r²SCAN+SOC gives B2AsN (space group R3m) a density of states within about 0.2 eV of the Fermi level of 0.036 states/eV per atom.
r²SCAN+rVV10 predicts that a (221) slab of Pb3KTe4 (space group Cmmm) has a surface energy of 0.23 J/m².
DFT-r2SCAN predicts that the (311) surface of SrIr2 (space group Fd-3m) (ending in half a plane of Ir over Sr) has a surface energy of 1.43 J/m².
r²SCAN+rVV10 gives Hf4AgTe8 (space group F-43m) a reflectance (450 nm) of 32 %, a reflectance (550 nm) of 36 %, a reflectance (633 nm) of 43 % and a reflectance (650 nm) of 42 %.
DFT (LDA) gives GaNaSiO4 (space group I-4) a calculated smallest direct gap of 4.311 eV.
DFT-HSE06 gives TlCsSiSe3 (space group P-1) a calculated band gap of 2.61 eV.
DFT-r2SCAN predicts that YHo2K3O6 (space group C2/m) has a distance to the next valence band of 0.00 eV.
DFT-r2SCAN predicts that Ti3WC4 (space group Pm-3m) has a density of 7.71 g/cm³, an energy above competing phases of 24 meV/atom, a cohesive energy of 7.34 eV/atom and a states at Fermi level of 0.30 per eV per atom.
r²SCAN+rVV10 shifted to the HSE06 gap gives Pb2AgNaCl6 (space group R3) a refractive index at 589 nm (across c) of 2.00 and a refractive index at 589 nm (along c) of 1.95.
r²SCAN with HSE06 band edges gives interstitial H in Nb2Ba2O7 (space group Cmc21) a transition level above valence band (+1/0) of 3.86 eV, a transition level below conduction band (+1/0) of 0.40 eV, a transition level above valence band (0/-1) of 3.99 eV and a transition level below conduction band (0/-1) of 0.26 eV.
DFT-r2SCAN predicts that Be2PH (space group Pm) has a bulk over shear modulus of 1.28, a longitudinal sound speed of 9.14 km/s, a transverse sound speed of 5.65 km/s, a mean sound speed of 6.23 km/s, a Debye temperature of 833 K and a minimum lattice thermal conductivity of 2.3 W/(m K).
DFT-r2SCAN predicts that RbAgSeO4 (space group P63) has an electrons per atom (filled shells, O 2p) of 4.9 and a band centre from the valence band top (filled shells, O 2p) of -2.91 eV.
DFT-r2SCAN predicts that BiZr2 (space group I4/mmm) has an interband ε2 (3 eV) of 12 and an interband ε2 (5 eV) of 14.
DFT-HSE06 gives Sr4Sb2S (space group Cmce) a calculated band gap of 1.62 eV.
DFT-r2SCAN gives IrSr3Rb3O8 (space group R-3m) a site moments (Ir) of 0.91 μB.
DFT-r2SCAN gives YCoGe2 (space group Immm) a permittivity at 633 nm (ε1) of 8.0 and a permittivity at 633 nm (ε2) of 16.